r2SCAN+rVV10 predicts that Li2SCl6 (space group P42/mnm) has a unit cell volume (Z = 2) of 368.5 Å³ and a volume per atom of 20.47 Å³.
DFT (r2SCAN) predicts that HfTa3C2 (space group P-3m1) has a unit cell volume (12 atoms) of 172.3 Å³.
DFT (r2SCAN) gives orthorhombic LaP5O14 a unit cell volume (Z = 4) of 1073 Å³.
DFT-PBEsol gives Ba3PdO4 (space group R-3c) a unit cell volume (hexagonal axes, 48 atoms) of 880.7 Å³.
DFT (r2SCAN) gives SrZn3Cu2 (space group P6/mmm) a unit cell volume of 103.2 Å³ and a number of formula units Z of 1.
DFT (r2SCAN) predicts that K2PuAs2O6 (space group C2/m) has a unit cell volume (Z = 2) of 420.6 Å³.
r2SCAN+rVV10 predicts that LaY4Te6 (space group Cmcm) has a unit cell volume of 1369 Å³ and a number of formula units Z of 4.
DFT-PBEsol gives Ca2CuAuO4 (space group P4/mmm) a unit cell volume of 110.1 Å³ and a number of formula units Z of 1.
optPBE-vdW gives Ba2WAlO6 (space group Fm-3m) a unit cell volume of 512.1 Å³, a number of formula units Z of 4 and a volume per atom of 12.80 Å³.
PBE+D3(BJ) gives MoReS4 (space group P-6m2) a unit cell volume of 102.1 Å³ and a number of atoms in the cell of 6.
PET-OMat-S (machine-learned potential) gives CdRhF6 (space group R-3) a unit cell volume (hexagonal axes) of 354.5 Å³ and a number of atoms in the cell of 24.
HISS gives Al3PBi2 (space group P4/mmm) a unit cell volume of 128.0 Å³ and a number of atoms in the cell of 6.
PET-OMat-S (machine-learned potential) predicts that HgZnCdSe3 (space group Cc) has a unit cell volume of 669.8 Å³ and a number of formula units Z of 4.
PBE+D3(BJ) gives WMoS2Te2 (space group P-6m2) a unit cell volume of 123.1 Å³ and a number of formula units Z of 1.
r2SCAN+D3(BJ) predicts that WMoSe4 (space group C2/m) has a unit cell volume of 492.2 Å³ and a number of formula units Z of 4.
DFT (r2SCAN) gives CsKPdH2 (space group R3m) a unit cell volume (hexagonal axes) of 440.2 Å³ and a number of atoms in the cell of 15.